[r2SCAN] Fe₂Co₅Zn (I4/mmm) (remark: another spin order may be lower): net moment = 14.57 μB/formula unit
[r2SCAN+rVV10] PbSn₉O₂₀ (P2/m): net moment = 0.00 μB/formula unit
[r2SCAN] LuRuGe (Pnma): net moment = 0.00 μB/formula unit
[vdW-DF-cx] iodine pentafluoride (IF₅) (I4mm): net moment = 0.00 μB/formula unit